Simulation summary

Crystal, Symmetry, System, Functional, Formation energy [eV per atom]
TiVInC, P-3m1, -, r2SCAN, -0.61
ZnV1.5Cr0.5O4, I41/a, configurationally random alloy, r2SCAN+U, -2.32
Tl6PbBr8, R-3, -, r2SCAN+rVV10, -0.95
CGe3Si6, Imm2, -, PET-OMAD-S (machine-learned potential), 0.22